DFT results

DFT (PBE) run on Mg2In2Te5 (C2) finished: volume of the conventional unit cell = 660.1 Å³, number of atoms in the cell = 18
r2SCAN+rVV10 run on rock-salt CTa finished: volume of the conventional unit cell = 88.40 Å³, number of atoms in the cell = 8